{"formula": "intermetallic Y2NiCu(001) surface", "sg": "Amm2, No. 38", "case": "terminated by Y over Cu", "xc": "r²SCAN", "electron work function [eV]": 2.8}